Computed values

Within r2SCAN, the V_Si-V_Si complex in Si-I is found to have a relative energy of the most stable configuration found at 4.52 Å separation (q = 0, closest pair set to zero) of 1.86 eV and a relative energy of the most stable configuration found at 5.45 Å separation (q = 0, closest pair set to zero) of 2.04 eV.

Within r2SCAN, the Al_Si-P_C complex in 4H-SiC is found to have a relative energy of the most stable configuration found at 3.15 Å separation (q = 0, closest pair set to zero) of -0.11 eV, a relative energy of the most stable configuration found at 3.61 Å separation (q = 0, closest pair set to zero) of 0.05 eV and a relative energy of the most stable configuration found at 4.4 Å separation (q = 0, closest pair set to zero) of 0.14 eV.

The B_Si-Si_Hf complex in zircon-type HfSiO4 was studied in r2SCAN, where its relative energy of the most stable configuration found at 4.65 Å separation (q = -1, closest pair set to zero) equals 1.05 eV.

Within r2SCAN, the F_O-Hf_Zr complex in monoclinic ZrO2 (space group P21/c) is found to have a relative energy of the most stable configuration found at 3.61 Å separation (q = +1, closest pair set to zero) of 0.01 eV, a relative energy of the most stable configuration found at 3.75 Å separation (q = +1, closest pair set to zero) of 0.00 eV, a relative energy of the most stable configuration found at 3.96 Å separation (q = +1, closest pair set to zero) of 0.00 eV, a relative energy of the most stable configuration found at 4.31 Å separation (q = +1, closest pair set to zero) of 0.00 eV, a relative energy of the most stable configuration found at 4.57 Å separation (q = +1, closest pair set to zero) of 0.00 eV and a relative energy of the most stable configuration found at 4.81 Å separation (q = +1, closest pair set to zero) of 0.00 eV.